{"formula": "trigonal Mg2O3Sr", "sg": "No. 164", "xc": "r²SCAN", "net moment m per formula unit [μ_B]": 0.00}
{"formula": "monoclinic Co2FeNi2", "sg": "No. 8", "xc": "r²SCAN", "remark": "another spin order may be lower", "magnetic moment [μB per formula unit]": 7.77}
{"formula": "tetragonal Fe4Ge2Hf", "sg": "No. 136", "xc": "r²SCAN", "total spin moment [μB/formula unit]": 9.60}
{"formula": "tetragonal Al2S4Sn", "sg": "No. 79", "xc": "r2SCAN+rVV10", "total magnetic moment per formula unit [μB]": 0.00}
{"formula": "monoclinic BS3Tl", "sg": "No. 14", "xc": "r²SCAN", "total spin moment per formula unit [μB]": 0.00}
{"formula": "Zr2SnC MAX phase", "sg": "P63/mmc", "xc": "r²SCAN", "net moment per formula unit [μB]": 0.00}
{"formula": "tetragonal FePV6", "sg": "No. 139", "xc": "r²SCAN", "net magnetic moment [μB per formula unit]": 0.67}
{"formula": "cubic HfInPd2", "sg": "No. 225", "xc": "r2SCAN0", "net magnetic moment [μB/formula unit]": 0.00}
{"formula": "hexagonal AgCo3Ni2", "sg": "No. 187", "xc": "HISS", "remark": "another spin order may be lower", "magnetic moment per formula unit [μB]": 7.48}
{"formula": "Heusler AlCo2Nb", "xc": "r²SCAN", "total magnetic moment [μB per formula unit]": 2.0}
{"formula": "MnCo5Ga4", "sg": "R-3m", "xc": "r²SCAN", "remark": "the magnetic order is undecided", "magnetic moment [μB per formula unit]": 0.00}
{"formula": "Ni2MnFe3(PO4)6", "sg": "R3", "xc": "r2SCAN+U", "magnetic moment per formula unit [μB]": 21.22}
{"formula": "hexagonal BaS3V", "xc": "GGA-PBE", "net magnetic moment [μB per formula unit]": 0.76}
{"formula": "tetragonal Sb2SiV4", "sg": "No. 140", "xc": "r²SCAN", "total spin moment [μB/formula unit]": 0.00}
{"formula": "spinel CdCr2Se4", "sg": "No. 227", "xc": "RPBE", "net magnetic moment [μB/formula unit]": 6.00}
{"formula": "NaTl3", "sg": "I4/mmm", "xc": "r²SCAN", "magnetic moment per formula unit [μB]": 0.00}
{"formula": "RbTlBi2S4", "sg": "C2", "xc": "r²SCAN", "total spin moment [μB per formula unit]": 0.00}
{"formula": "cubic CoFePbTa", "sg": "No. 216", "xc": "HSE", "remark": "another spin order may be lower", "net magnetic moment [μB/formula unit]": 2.67}
{"formula": "cubic FeMnPdSi", "sg": "No. 216", "xc": "RPBE", "remark": "another spin order may be lower", "total magnetic moment [μB per formula unit]": 4.98}
{"formula": "trigonal HgN4Ti5Zn", "sg": "No. 156", "xc": "r²SCAN", "net moment m per formula unit [μ_B]": 0.00}
{"formula": "rhombohedral Ge2LiSbTe4", "sg": "No. 160", "xc": "r2SCAN+rVV10", "magnetic moment per formula unit [μB]": 0.00}
{"formula": "orthorhombic Co4MoNb5Ni2", "sg": "No. 44", "xc": "GGA-PBEsol", "total magnetic moment per formula unit [μB]": 0.35}
{"formula": "monoclinic IrO4Sr", "sg": "No. 15", "xc": "r²SCAN", "magnetic moment per formula unit [μB]": 0.00}
{"formula": "Sr2CrTaO6", "sg": "I4/m", "xc": "r²SCAN", "remark": "not the ground state", "magnetic moment [μB per formula unit]": 3.0}